Calculated properties

| compound | symmetry | functional | result |
|---|---|---|---|
| Rb3Sn2(SO4)2Cl3 | #12 | r²SCAN | rms displacement at 298 K (Rb, a) 0.165 Å; rms displacement at 298 K (Rb, b) 0.171 Å; rms displacement at 298 K (Rb, c) 0.151 Å; rms displacement at 298 K (Sn, a) 0.145 Å; rms displacement at 298 K (Sn, b) 0.148 Å; rms displacement at 298 K (Sn, c) 0.156 Å |
| ferrous hydrazinium sulfate (Fe(N2H5)2(SO4)2) | #2 | r2SCAN+U+rVV10 | rms displacement at 298 K (O, a) 0.128 Å; rms displacement at 298 K (O, b) 0.124 Å |
| In2SeS2 | #109 | r2SCAN+rVV10 | rms displacement at 298 K (In, c) 0.148 Å; rms displacement at 298 K (In, perpendicular to c) 0.149 Å; rms displacement at 298 K (Se, c) 0.152 Å; rms displacement at 298 K (Se, perpendicular to c) 0.216 Å; rms displacement at 298 K (S, c) 0.144 Å; rms displacement at 298 K (S, perpendicular to c) 0.144 Å |
| titanium trialuminide (TiAl3) | #139 | r²SCAN | rms displacement at 298 K (Ti, c) 0.059 Å; rms displacement at 298 K (Ti, perpendicular to c) 0.060 Å; rms displacement at 298 K (Al, c) 0.077 Å; rms displacement at 298 K (Al, perpendicular to c) 0.071 Å |
| La3BiO7 | #63 | r²SCAN | rms displacement at 298 K (La, a) 0.073 Å; rms displacement at 298 K (La, b) 0.091 Å; rms displacement at 298 K (La, c) 0.071 Å; rms displacement at 298 K (Bi, a) 0.057 Å; rms displacement at 298 K (Bi, b) 0.065 Å; rms displacement at 298 K (Bi, c) 0.055 Å |
| VRhAs | #62 | r²SCAN | rms displacement at 298 K (V, a) 0.072 Å; rms displacement at 298 K (V, b) 0.073 Å; rms displacement at 298 K (V, c) 0.071 Å; rms displacement at 298 K (Rh, a) 0.063 Å; rms displacement at 298 K (Rh, b) 0.062 Å; rms displacement at 298 K (Rh, c) 0.064 Å |
| Mg2V3O8 | #12 | r2SCAN+U | rms displacement at 298 K (Mg, a) 0.077 Å; rms displacement at 298 K (Mg, b) 0.085 Å; rms displacement at 298 K (Mg, c) 0.084 Å; rms displacement at 298 K (V, a) 0.071 Å; rms displacement at 298 K (V, b) 0.071 Å; rms displacement at 298 K (V, c) 0.064 Å |
| Ag2MnSb2S6 | C2/m | r²SCAN | rms displacement at 298 K (Ag, a) 0.145 Å; rms displacement at 298 K (Ag, b) 0.132 Å; rms displacement at 298 K (Ag, c) 0.130 Å; rms displacement at 298 K (Mn, a) 0.103 Å; rms displacement at 298 K (Mn, b) 0.104 Å; rms displacement at 298 K (Mn, c) 0.137 Å |
| Cu2SiS3 | Fdd2 | r²SCAN | rms displacement at 298 K (Cu, a) 0.123 Å; rms displacement at 298 K (Cu, b) 0.119 Å; rms displacement at 298 K (Cu, c) 0.121 Å; rms displacement at 298 K (Si, a) 0.084 Å; rms displacement at 298 K (Si, b) 0.082 Å; rms displacement at 298 K (Si, c) 0.081 Å |
| Cs2VF6 | #71 | r2SCAN+U | rms displacement at 298 K (Cs, a) 0.185 Å; rms displacement at 298 K (Cs, b) 0.173 Å; rms displacement at 298 K (Cs, c) 0.173 Å; rms displacement at 298 K (V, b) 0.156 Å; rms displacement at 298 K (V, c) 0.154 Å |
| BaCu2Te2 | #62 | r2SCAN+rVV10 | rms displacement at 298 K (Ba, a) 0.118 Å; rms displacement at 298 K (Ba, b) 0.100 Å; rms displacement at 298 K (Ba, c) 0.101 Å; rms displacement at 298 K (Cu, a) 0.144 Å; rms displacement at 298 K (Cu, b) 0.143 Å; rms displacement at 298 K (Cu, c) 0.133 Å |
| CaMg2TeO6 | R3 | r²SCAN | rms displacement at 298 K (Ca, c) 0.080 Å; rms displacement at 298 K (Ca, perpendicular to c) 0.075 Å; rms displacement at 298 K (Mg, c) 0.081 Å; rms displacement at 298 K (Mg, perpendicular to c) 0.074 Å; rms displacement at 298 K (Te, c) 0.056 Å; rms displacement at 298 K (Te, perpendicular to c) 0.054 Å |
| BaCaMgAs2 | #36 | r2SCAN+rVV10 | rms displacement at 298 K (Ba, a) 0.101 Å; rms displacement at 298 K (Ba, b) 0.097 Å; rms displacement at 298 K (Ba, c) 0.127 Å; rms displacement at 298 K (Ca, a) 0.099 Å; rms displacement at 298 K (Ca, b) 0.111 Å; rms displacement at 298 K (Ca, c) 0.091 Å |
| Y3VO5(OH)3 | #11 | r2SCAN+U | rms displacement at 298 K (O, a) 0.081 Å; rms displacement at 298 K (O, b) 0.094 Å; rms displacement at 298 K (O, c) 0.084 Å; rms displacement at 298 K (H, a) 0.142 Å; rms displacement at 298 K (H, b) 0.175 Å; rms displacement at 298 K (H, c) 0.172 Å |
| ruarsite (RuAsS) | #14 | r²SCAN | rms displacement at 298 K (S, a) 0.058 Å; rms displacement at 298 K (S, b) 0.057 Å; rms displacement at 298 K (S, c) 0.057 Å |
| CuZnRhO4 | Imma | r²SCAN | rms displacement at 298 K (Rh, a) 0.056 Å; rms displacement at 298 K (Rh, b) 0.053 Å; rms displacement at 298 K (Rh, c) 0.058 Å; rms displacement at 298 K (O, a) 0.073 Å; rms displacement at 298 K (O, b) 0.071 Å; rms displacement at 298 K (O, c) 0.075 Å |
| LiFeSi2O6 | P21/c | r2SCAN+U | rms displacement at 298 K (Li, a) 0.128 Å; rms displacement at 298 K (Li, b) 0.125 Å; rms displacement at 298 K (Li, c) 0.111 Å; rms displacement at 298 K (Fe, a) 0.066 Å; rms displacement at 298 K (Fe, b) 0.068 Å; rms displacement at 298 K (Fe, c) 0.064 Å |
| NaHoSe2 | R-3m | r2SCAN+rVV10 | rms displacement at 298 K (Na, c) 0.125 Å; rms displacement at 298 K (Na, perpendicular to c) 0.137 Å; rms displacement at 298 K (Ho, c) 0.102 Å; rms displacement at 298 K (Ho, perpendicular to c) 0.084 Å; rms displacement at 298 K (Se, c) 0.094 Å; rms displacement at 298 K (Se, perpendicular to c) 0.090 Å |
| YCrW2O8 | P2/c | r2SCAN+U | rms displacement at 298 K (W, a) 0.053 Å; rms displacement at 298 K (W, b) 0.057 Å; rms displacement at 298 K (W, c) 0.056 Å; rms displacement at 298 K (O, a) 0.076 Å; rms displacement at 298 K (O, b) 0.079 Å; rms displacement at 298 K (O, c) 0.080 Å |
| YCu3S3 | #162 | r²SCAN | rms displacement at 298 K (Y, c) 0.083 Å; rms displacement at 298 K (Y, perpendicular to c) 0.082 Å; rms displacement at 298 K (Cu, c) 0.125 Å; rms displacement at 298 K (Cu, perpendicular to c) 0.121 Å; rms displacement at 298 K (S, c) 0.090 Å; rms displacement at 298 K (S, perpendicular to c) 0.087 Å |
| thallium indium sulfide (TlInS2) | #166 | r²SCAN | rms displacement at 298 K (Tl, c) 0.194 Å; rms displacement at 298 K (Tl, perpendicular to c) 0.150 Å; rms displacement at 298 K (In, c) 0.116 Å; rms displacement at 298 K (In, perpendicular to c) 0.093 Å; rms displacement at 298 K (S, c) 0.108 Å; rms displacement at 298 K (S, perpendicular to c) 0.100 Å |
| SrHg2O2Cl2 | #14 | r²SCAN | rms displacement at 298 K (Sr, a) 0.109 Å; rms displacement at 298 K (Sr, b) 0.103 Å; rms displacement at 298 K (Sr, c) 0.119 Å; rms displacement at 298 K (Hg, a) 0.112 Å; rms displacement at 298 K (Hg, b) 0.114 Å; rms displacement at 298 K (Hg, c) 0.111 Å |
| TaV2O6 | #38 | r2SCAN+U | rms displacement at 298 K (Ta, a) 0.059 Å; rms displacement at 298 K (Ta, b) 0.064 Å; rms displacement at 298 K (Ta, c) 0.057 Å; rms displacement at 298 K (V, a) 0.056 Å; rms displacement at 298 K (V, b) 0.062 Å; rms displacement at 298 K (V, c) 0.061 Å |
| ordered Ba0.5Sr0.5AgTeF | #99 | r²SCAN | rms displacement at 298 K (Ag, c) 0.152 Å; rms displacement at 298 K (Ag, perpendicular to c) 0.167 Å; rms displacement at 298 K (Ba, c) 0.121 Å; rms displacement at 298 K (Ba, perpendicular to c) 0.097 Å; rms displacement at 298 K (Sr, c) 0.123 Å; rms displacement at 298 K (Sr, perpendicular to c) 0.106 Å |
| Sr2SnO(PO4)2 | #15 | r²SCAN | rms displacement at 298 K (P, a) 0.070 Å; rms displacement at 298 K (P, b) 0.066 Å; rms displacement at 298 K (P, c) 0.072 Å; rms displacement at 298 K (O, a) 0.098 Å; rms displacement at 298 K (O, b) 0.090 Å; rms displacement at 298 K (O, c) 0.098 Å |
| ZnTeO4 | P2/c | r²SCAN | rms displacement at 298 K (Zn, a) 0.088 Å; rms displacement at 298 K (Zn, b) 0.088 Å; rms displacement at 298 K (Zn, c) 0.075 Å; rms displacement at 298 K (Te, a) 0.059 Å; rms displacement at 298 K (Te, b) 0.057 Å; rms displacement at 298 K (Te, c) 0.055 Å |
| Rb2Ni2TeO6 | #12 | r2SCAN+U | rms displacement at 298 K (Rb, a) 0.156 Å; rms displacement at 298 K (Rb, b) 0.130 Å; rms displacement at 298 K (Rb, c) 0.105 Å; rms displacement at 298 K (Ni, a) 0.070 Å; rms displacement at 298 K (Ni, b) 0.066 Å; rms displacement at 298 K (Ni, c) 0.084 Å |
| V3AlC | #63 | r²SCAN | rms displacement at 298 K (C, a) 0.060 Å; rms displacement at 298 K (C, b) 0.067 Å; rms displacement at 298 K (C, c) 0.068 Å |
| ZnBeS2 | #33 | r²SCAN | rms displacement at 298 K (Zn, a) 0.093 Å; rms displacement at 298 K (Zn, b) 0.092 Å; rms displacement at 298 K (Zn, c) 0.092 Å; rms displacement at 298 K (Be, a) 0.090 Å; rms displacement at 298 K (Be, b) 0.090 Å; rms displacement at 298 K (Be, c) 0.090 Å |
| BiSiF7 | #4 | r²SCAN | rms displacement at 298 K (Bi, a) 0.081 Å; rms displacement at 298 K (Bi, b) 0.084 Å; rms displacement at 298 K (Bi, c) 0.077 Å; rms displacement at 298 K (Si, a) 0.078 Å; rms displacement at 298 K (Si, b) 0.081 Å; rms displacement at 298 K (Si, c) 0.074 Å |
| CrVO3 | #161 | r2SCAN+U | rms displacement at 298 K (Cr, c) 0.055 Å; rms displacement at 298 K (Cr, perpendicular to c) 0.053 Å; rms displacement at 298 K (V, c) 0.057 Å; rms displacement at 298 K (V, perpendicular to c) 0.055 Å; rms displacement at 298 K (O, c) 0.069 Å; rms displacement at 298 K (O, perpendicular to c) 0.064 Å |
| AgCuGa2O4 | P-6m2 | r²SCAN | rms displacement at 298 K (O, c) 0.066 Å; rms displacement at 298 K (O, perpendicular to c) 0.072 Å |